{"compound": "Ca-Ni-Zn compound Ca2Ni15Zn2", "space_group": "R-3m, no. 166", "method": "r2SCAN", "formation energy [eV per atom]": -0.09}
{"compound": "Sr2CrWO6", "space_group": "P21/c", "method": "r2SCAN+U", "formation energy [eV per atom]": -2.79}
{"compound": "TaWAl2", "space_group": "Pm", "method": "r2SCAN", "formation energy [eV per atom]": -0.18}
{"compound": "CsCuS6 (cesium copper sulfide)", "space_group": "P-1, no. 2", "method": "revTPSS", "remark": "it relaxed far from the starting structure", "formation energy [eV per atom]": -0.31}
{"compound": "AgNiBr4", "space_group": "P2/m", "method": "r2SCAN+U+rVV10", "formation energy [eV per atom]": -0.45}
{"compound": "Rb3PuCl7 (rubidium plutonium chloride)", "space_group": "Cm, no. 8", "method": "r2SCAN+rVV10", "formation energy [eV per atom]": -2.23}
{"compound": "Ba-Pd-Zn-Sn compound Ba2Pd4Zn3Sn", "space_group": "P-4m2, no. 115", "method": "r2SCAN", "formation energy [eV per atom]": -0.57}
{"compound": "AuAlS2 (gold aluminum sulfide)", "space_group": "P6_3/mmc, no. 194", "method": "r2SCAN", "formation energy [eV per atom]": -0.86}
{"compound": "pyrite-type SiO2", "space_group": "Pa-3, no. 205", "method": "MACE-MPA-0 (machine-learned potential)", "formation energy [eV per atom]": -2.41, "observed": "SiO2 (alpha quartz, P3121): formation enthalpy -910.94 kJ/mol"}
{"compound": "UO", "space_group": "Fm-3m", "method": "r2SCAN+D4", "formation energy [eV per atom]": -2.59}
{"compound": "ordered Al0.5Ga0.5Te", "space_group": "P4/nmm, no. 129", "system": "(4+4) SL", "method": "HSE06", "remark": "doubtful: it includes the strain energy of another functional's geometry", "formation energy [eV per atom]": -0.26}
{"compound": "Rb2Li2SiO4", "space_group": "C2/m, no. 12", "method": "optB88-vdW", "formation energy [eV per atom]": -2.11}
{"compound": "Ho-Pt compound HoPt3", "space_group": "Pm-3m, no. 221", "method": "PBEsol", "formation energy [eV per atom]": -1.05}
{"compound": "BaCaVF6 (barium calcium vanadium fluoride)", "space_group": "P-31c, no. 163", "method": "r2SCAN+U", "formation energy [eV per atom]": -3.75}
{"compound": "Lu-Zr-Cu-Ga compound LuZrCu2Ga2", "space_group": "P-6m2, no. 187", "method": "r2SCAN", "formation energy [eV per atom]": -0.53}
{"compound": "Ac2ClF5", "space_group": "Immm", "method": "r2SCAN", "formation energy [eV per atom]": -4.25}